According to PBEsol, SnTa2 (space group I4/mmm) has a unit-cell volume of 111.9 Å³ and a number of formula units Z of 2.
At the LDA level, SnCdI3Br (space group Cm) shows a cell volume of 418.5 Å³ and a number of formula units Z of 2.
At the LDA level, Pd3CuIn2 (space group P4/mmm) shows a volume of the unit cell (Z = 1) of 91.33 Å³.
At the r2SCAN level, MgLi2GeS4 (space group I-4) shows a conventional cell volume of 334.6 Å³ and a number of atoms in the cell of 16.
According to PET-MAD-S 1.6 (machine-learned potential), Zn7MgO8 (space group Fm-3m) has a cell volume of 618.1 Å³ and a number of formula units Z of 4.
According to PET-OMat-S (machine-learned potential), GeSn9 (space group R3m) has a unit-cell volume (hexagonal axes) of 1065 Å³ and a number of formula units Z of 3.
At the r2SCAN level, MnCoAl2 (space group I4/mmm) shows a conventional cell volume of 100.3 Å³ and a number of atoms in the cell of 8.
According to r2SCAN, Ni3MgO4 (space group Pm-3m) has a cell volume of 72.40 Å³ and a number of formula units Z of 1.
At the r2SCAN level, Na2TiO3 (space group Pca21) shows a cell volume of 373.0 Å³ and a number of atoms in the cell of 24.
According to TM, In2Ag2SSe3 (space group C2) (remark: doubtful: this method may have relaxed the cell to another structure than the given one) has a unit cell volume of 412.7 Å³ and a number of atoms in the cell of 16.
At the PET-OMAD-S (machine-learned potential) level, BiInO4 (space group Cmmm) shows a unit cell volume (12 atoms) of 161.4 Å³.
According to PBEsol, Al2Y3S6 (space group C2/m) has a cell volume V of 436.6 Å³ and a number of formula units Z of 2.